Crystal, Space group, Method, Colour CIELAB (L*), Colour CIELAB (a*), Colour CIELAB (b*), Colour CIELAB (C*)
Nb₂RhGa, "Pmmm, No. 47", DFT (r2SCAN), 80, 2, -1, 2
A15 Ta₃Ge, -, DFT (r2SCAN), 79, 1, 1, 2
Ca2La2Rh, P4/mmm, DFT (r2SCAN), 79, 3, 9, 10
YAg2SnS4, P2/m, DFT (r2SCAN), 61, 7, 6, 9
MgPt₂, "Cmcm, No. 63", DFT (r2SCAN), 82, 0.00, 1, 1
SrPd₂Sb, "Pnma, No. 62", DFT (r2SCAN), 75, -3, 1, 3
Ru3RhAl4, P4/mmm, DFT (r2SCAN), 66, 8, -3, 8
Ta₃Ir₄Al, "P4/mmm, No. 123", DFT (r2SCAN), 76, -3, -3, 4
Mg₃HfPd₄, "I4/mmm, No. 139", DFT (r2SCAN), 77, 3, 10, 10
La₃Y₂In₃, "Immm, No. 71", DFT (r2SCAN), 82, -2, 5, 5
Sc₂CrRh₅B₂, "P4/mbm, No. 127", DFT (r2SCAN), 77, 2, 5, 5
Sr4CdZn, P4/mmm, DFT (r2SCAN), 87, -5, 25, 25
Mg₃Pt₂In, "Fd-3m, No. 227", DFT (r2SCAN), 84, -2, 7, 8
La₃Hg₂, "I4/mmm, No. 139", DFT (r2SCAN), 85, -2, 4, 5
La₄GeSbTe₂, "P2/m, No. 10", r²SCAN+rVV10, 64, -3, -1, 3
MgHfRhPt, F-43m, DFT (r2SCAN), 67, 11, 0.00, 11
Ba₆Zn₅Ga, "Cmmm, No. 65", DFT (r2SCAN), 83, -2, -3, 4
V₂FePtN, "P4/mmm, No. 123", DFT (r2SCAN), 80, 0.00, 3, 3
Ta₃V₃Sb₂, "R32, No. 155", DFT (r2SCAN), 81, 1, 2, 2
TaNi₃S₄, "P-43m, No. 215", DFT (r2SCAN), 48, 2, -20, 20
TlPdTeO₆, "P-31c, No. 163", DFT (r2SCAN), 50, 6, -9, 11
CaAg₅In, "I-4m2, No. 119", DFT (r2SCAN), 89, 0.00, 11, 11
LaZn5, P6/mmm, DFT (r2SCAN), 84, -5, -1, 5
AgAuTe2, Immm, r²SCAN+rVV10, 71, 2, 4, 4
La₄Pt₇, "C222, No. 21", DFT (r2SCAN), 71, -2, -1, 2
Zr₂Zn₂Ga, "P4/mbm, No. 127", DFT (r2SCAN), 78, -3, 3, 4
Cu₄Au₃Ga₂, "C2/m, No. 12", DFT (r2SCAN), 84, 4, 10, 11
Ca5AgAu2, I4/mcm, DFT (r2SCAN), 89, -1, 3, 3
CrCoNi₂, "I-4m2, No. 119", DFT (r2SCAN), 84, 0.00, 0.00, 0.00
MgAuAl, P-62m, DFT (r2SCAN), 90, 0.00, 10, 10
CaNi₉Si₃, "C2/m, No. 12", DFT (r2SCAN), 82, 0.00, 5, 5
BaNi2Cu3, Cmcm, DFT (r2SCAN), 79, 0.00, 4, 4